Computed values

- V2O11Se2 (space group C2/c, #15), at T = 300 K: r²SCAN a-axis lattice thermal conductivity of a single 100 nm grain 2.5 W/(m K), b-axis κ_ph within one 100 nm crystallite 2.0 W/(m K), lattice thermal conductivity along the c axis within a single 100 nm grain 2.0 W/(m K)
- SnLaGe (space group Cmcm, #63): r²SCAN zz component of the Ge electric-field-gradient tensor in its principal axis system -13.0 ×10²¹ V/m², asymmetry parameter of the electric field gradient at Ge 0.67, magnitude of e²qQ/h at the Ge site 61.5 MHz, highest ν_NQR(Ge) 9.88 MHz
- PdEuSb (space group Pnma, #62): r²SCAN total magnetic moment per atom 0.0 μB/atom
- VAs2O4 (space group P4_2/mbc, #135): r2SCAN+U theoretical density 4.36 g/cm^3, energy relative to competing phases 77 meV per atom